Calculated properties

tetragonal yttrium disilicide (001)/cubic lithium chloride (100) stack / r²SCAN+rVV10 / d_min (film–substrate): 2.80 angstrom / interfacial dipole shift: 0.85 eV
R-3 BiI3(0001) on Fd-3m Si(111) / r²SCAN+rVV10 / d_min (film–substrate): 2.51 angstrom
hexagonal tantalum diboride (0001)/trigonal platinum disulfide (0001) stack / r²SCAN+rVV10 / d_min (film–substrate): 2.43 angstrom / interfacial dipole shift: -0.58 eV
C2/m NbSb2(001) on Pnma SrZnO2(100) / r²SCAN+rVV10 / d_min (film–substrate): 1.81 angstrom / interfacial dipole shift: 0.90 eV
cubic tantalum (110)/tetragonal boron arsenate (100) stack / r²SCAN+rVV10 / d_min (film–substrate): 2.04 angstrom / interfacial dipole shift: -1.84 eV
cubic aluminum (100)/rhombohedral cesium dichloroiodide (123̄2) stack / r²SCAN+rVV10 / d_min (film–substrate): 2.19 angstrom / interfacial dipole shift: 0.349 eV
P6/mmm YGa2(0001) on P-3m1 HfS2(0001) / r²SCAN+rVV10 / d_min (film–substrate): 2.57 angstrom / interfacial dipole shift: -1.60 eV
tetragonal barium tritelluride (001)/cubic copper tantalum sulfide (100) stack / r²SCAN+rVV10 / d_min (film–substrate): 2.68 angstrom